Mo4TaNb (Cmm2)
functional: DFT (PBEsol)
remark: without LO-TO splitting
highest Γ-point phonon frequency: 259 cm⁻¹

Cu6Pd12Nb (R-3)
functional: r2SCAN meta-GGA
occupation n_4d per Nb atom: 3.8
mean energy of the filled niobium 4d states measured from the Fermi level: -3.42 eV
occupation n_4d per Pd atom: 9.4
mean energy of the filled palladium 4d states measured from the Fermi level: -2.84 eV
occupation n_3d per Cu atom: 9.8
mean energy of the filled copper 3d states measured from the Fermi level: -2.24 eV

Co2TiSn (P63/mmc)
functional: r2SCAN meta-GGA
unscreened plasma frequency: 1.84 eV
rms electron group velocity at E_F: 3.02 ×10⁵ m/s
electrical resistivity times electron MFP: 46.0 ×10⁻¹⁶ Ω m²
smallest principal plasma frequency: 1.71 eV
ω_p,max: 2.08 eV
best-axis ρλ: 37.4 ×10⁻¹⁶ Ω m²

La2Ag3Al5 (Ibam)
functional: r2SCAN meta-GGA
average atomic basin volume of lanthanum from Bader analysis: 23.5 Å^3
average atomic basin volume of silver from Bader analysis: 28.4 Å^3
average atomic basin volume of aluminum from Bader analysis: 16.0 Å^3

F-43m CdS(100) on P4/nmm BiOF(001)
functional: r2SCAN+rVV10 with HSE06 band edges
band offset VBM(CdS) − VBM(BiOF): 1.70 eV
band offset CBM(CdS) − CBM(BiOF): -0.391 eV

PdSb2(110) on MgS(100)
functional: r2SCAN+rVV10
remark: this method failed a lab check: work of separation
W_sep: 0.33 J/m²

TlMnF4·H2O (C2/c)
functional: r2SCAN+U
effective density of states at the valence band edge at 300 K: 8.5e+20 cm⁻³
VB1–VB2 splitting in the spin channel of the VBM: 0.00 eV
energy spacing ΔE between the α- and β-spin valence-band tops: 0.48 eV

ScMgPt2Ga4 (Amm2), (102) surface, ending in half a plane of Mg over Ga
functional: r2SCAN meta-GGA
vacuum work function: 4.25 eV

MgAl2Te3Se (P1), holes
functional: r2SCAN with spin–orbit coupling
maximum PF/τ at 300 K: 14 ×10¹⁰ W/(m K² s)
maximum PF/τ at 600 K: 29 ×10¹⁰ W/(m K² s)
maximum PF/τ at 900 K: 36 ×10¹⁰ W/(m K² s)

magnesium hafnate (C2/m)
functional: r2SCAN+D3(BJ)
ΔH_f: -3.27 eV per atom

27R-silicon carbide (R3m), under uniaxial strain of +2% in the [0001] direction
functional: Tersoff (force field)
energy difference ΔE with respect to the unstrained lattice: 6.688 meV/atom
σ_uniaxial (tensile > 0): 10.26 GPa

CoLaGe (P4/nmm)
functional: revTPSS
remark: the magnetic order is undecided
magnetic moment: 0.14 Bohr magnetons per atom

Ni6Mo2P3 (Pmmn)
functional: r2SCAN meta-GGA
Mo 4d partial density of states at the Fermi level per eV per Mo atom: 1.17
Ni 3d partial density of states at the Fermi level per eV per Ni atom: 0.60
P 3p partial density of states at the Fermi level per eV per P atom: 0.14

CaAl7 (Fm-3m)
functional: r2SCAN meta-GGA
single-crystal elastic constant C11: 125 GPa
single-crystal elastic constant C12: 44.6 GPa
single-crystal elastic constant C44: 56.9 GPa

BaGa12O19 (P63mc)
functional: r2SCAN meta-GGA
barium electric field gradient (V_zz): -3.23 ×10²¹ V/m²
asymmetry parameter of the electric field gradient at Ba: 0.00
Ba quadrupolar coupling magnitude: 18.4 MHz
maximum barium nuclear quadrupole resonance (NQR) frequency: 9.21 MHz

rock salt europium monoxide
functional: r2SCAN meta-GGA
Bader partial charge averaged over Eu sites: 1.47 e
Bader partial charge averaged over O sites: -1.47 e

In2Rb2As2O (C2/m), T = 300 K
functional: r2SCAN+rVV10
cutoff frequency for 50% of the phonon heat transport in 100 nm grains: 43 cm⁻¹
cutoff frequency for 90% of the phonon heat transport in 100 nm grains: 114 cm⁻¹

BaS3(101)/AlP(111)A heterointerface
functional: r2SCAN+rVV10 with HSE06 band edges
band offset VBM(BaS3) − VBM(AlP): 0.65 eV
band offset CBM(BaS3) − CBM(AlP): 0.84 eV

Ag3MnF8 (R-3)
functional: r2SCAN+U
magnetic moment: 0.17 Bohr magnetons per atom

Y3RuSb6 (Pmmn)
functional: r2SCAN+rVV10
ΔH_f: -0.79 eV per atom

IrAg3F6 (P2_1/c)
functional: HSE06 hybrid DFT
theoretical smallest direct gap: 2.00 eV
bandgap calculated with spin–orbit coupling (SOC): 1.64 eV
theoretical min. direct gap (incl. SOC): 1.64 eV

C20H13I (R-3)
functional: r2SCAN+rVV10
V/N: 10.1 A^3/atom

V4CrGa (C2/m)
functional: r2SCAN meta-GGA
logarithmic volume derivative of the magnetic moment: 4.77
bulk modulus: 121 GPa

YFeO3 (R3c)
functional: HSE06 hybrid DFT
theoretical bandgap: 3.99 eV
measured: YFeO3 (Pnma): band gap 2.6 eV